Formula & Symmetry & Method & Remark & Result \\
\hline
monoclinic CoY3Si3 & C2/m & r²SCAN & - & net moment per formula unit 0.00 μB \\
cubic yttrium dodecaboride & Fm-3m & GGA-PBE & - & magnetic moment per formula unit 0.00 μB \\
orthorhombic RuAg3Cl8 & C222 & r2SCAN+rVV10 & - & total spin moment 2.23 μB per formula unit \\
HgMnF5 & P21/c & r²SCAN & another spin order may be lower & magnetic moment 4.00 μB per formula unit \\
Ta18Pt2AlSb3 & P-3 & r2SCAN+rVV10 & - & magnetic moment 0.00 μB/formula unit \\
monoclinic Ga3Co4Hf2 & C2/m & WC & other calculations of this phase find no net moment & magnetic moment per formula unit 1.47 μB \\
monoclinic W3S7Br4 & P21/m & HSE06+D3 & - & M_tot 0.00 μB per formula unit \\
K3TaF8 & P63mc & r²SCAN & - & net moment per formula unit 0.00 μB \\
tetragonal Nb4Ta10KS4 & P4/mmm & r²SCAN & - & total magnetic moment per formula unit 0.00 μB \\
monoclinic TaBa2Li3N4 & C2/c & r²SCAN & - & magnetic moment per formula unit 0.00 μB \\
monoclinic TaO2(OH)·H2O & Pc & r2SCAN+rVV10 & - & total spin moment 0.00 μB/formula unit \\
monoclinic Sn2Ga2O5 & P21 & r2SCAN+rVV10 & - & total magnetic moment 0.00 μB per formula unit \\